First-principles data

Calculations on B2 ScIr in Pm-3m with PBEsol with spin–orbit coupling yield a plasma frequency of 3.0 eV, a root mean square electron velocity on the Fermi surface of 0.55 ×10⁶ m/s, an ω_log of 13 meV, a root-mean-square phonon energy ħω_2 weighted by electron–phonon coupling of 23 meV, an electron-phonon coupling constant λ times mean square phonon energy of 20 meV² and an energy below which phonons contribute 50% of the EPC constant λ of 14 meV.
Calculations on IrZrSi in #62 with DFT (r2SCAN) yield a plasma frequency along the a axis of 2.4 eV, an ω_p (E ∥ b) of 2.9 eV and a plasma energy along the c axis of 3.4 eV.
With DFT (PBEsol), we obtain for Be₁₃Eu in #226 a ħω_p (majority spin) of 1.9 eV, a majority-spin DOS at E_F of 0.15 per eV per atom, a λ_ep for majority-spin carriers of 0.15, an electron–phonon transport coupling constant λ_tr for majority-spin carriers of 0.17, a spin-resolved plasma frequency (minority channel) of 2.2 eV and a minority-spin density of states at the Fermi level of 0.061 per eV per atom.
Calculations on Ni₂LaGeAs in #129 with DFT (r2SCAN) yield a plasma frequency along the a axis of 4.7 eV and a plasma energy along the c axis of 3.7 eV.
Calculations on RhMgB in #180 with DFT (r2SCAN) yield a plasma frequency of 2.1 eV, a root mean square electron velocity on the Fermi surface of 0.30 ×10⁶ m/s, an ω_log of 20 meV, a root-mean-square phonon energy ħω_2 weighted by electron–phonon coupling of 31 meV, an electron-phonon coupling constant λ times mean square phonon energy of 540 meV² and an energy below which phonons contribute 50% of the EPC constant λ of 17 meV.
Calculations on Pt₂Ge in #139 with DFT (r2SCAN) yield a plasma frequency of 7.2 eV, a root mean square electron velocity on the Fermi surface of 1.12 ×10⁶ m/s, an ω_log of 9.0 meV, a root-mean-square phonon energy ħω_2 weighted by electron–phonon coupling of 13 meV, an electron-phonon coupling constant λ times mean square phonon energy of 48 meV² and an energy below which phonons contribute 50% of the EPC constant λ of 8.4 meV.
With DFT (r2SCAN), we obtain for InIr₄MgSc₂ in #123 a plasma frequency of 5.3 eV, a root mean square electron velocity on the Fermi surface of 0.74 ×10⁶ m/s, a N_↑(E_F) + N_↓(E_F) of 0.32 per eV per atom, an electron-phonon coupling parameter λ_ep of 0.14, a transport electron-phonon coupling constant of 0.14 and a λ_tr-weighted median phonon energy of 14 meV.
Calculations on thorium monoarsenide in #225 with DFT (r2SCAN) yield a plasma frequency of 5.4 eV, a root mean square electron velocity on the Fermi surface of 0.63 ×10⁶ m/s, a N_↑(E_F) + N_↓(E_F) of 0.75 per eV per atom, an electron-phonon coupling parameter λ_ep of 0.40, a transport electron-phonon coupling constant of 0.48 and a λ_tr-weighted median phonon energy of 11 meV.
With DFT (r2SCAN), we obtain for Cu₂ScSi₂ in #139 a plasma frequency along the a axis of 4.7 eV and a plasma energy along the c axis of 4.2 eV.
Calculations on CrTa₂B₂ in #127 with PBEsol with spin–orbit coupling yield a plasma frequency of 2.4 eV, a root mean square electron velocity on the Fermi surface of 0.31 ×10⁶ m/s, a N_↑(E_F) + N_↓(E_F) of 0.26 per eV per atom, an electron-phonon coupling parameter λ_ep of 0.15, a transport electron-phonon coupling constant of 0.17 and a λ_tr-weighted median phonon energy of 32 meV.
Calculations on C15 YFe2 in Fd-3m with DFT (PBEsol) yield a ħω_p (majority spin) of 2.8 eV, a majority-spin DOS at E_F of 0.52 per eV per atom, a λ_ep for majority-spin carriers of 0.33, an electron–phonon transport coupling constant λ_tr for majority-spin carriers of 0.35, a spin-resolved plasma frequency (minority channel) of 2.6 eV and a minority-spin density of states at the Fermi level of 0.37 per eV per atom.
Calculations on tantalum diboride in #141 with PBEsol with spin–orbit coupling yield a plasma frequency of 8.6 eV, a root mean square electron velocity on the Fermi surface of 0.92 ×10⁶ m/s, a N_↑(E_F) + N_↓(E_F) of 0.30 per eV per atom, an electron-phonon coupling parameter λ_ep of 0.69, a transport electron-phonon coupling constant of 0.68 and a λ_tr-weighted median phonon energy of 19 meV.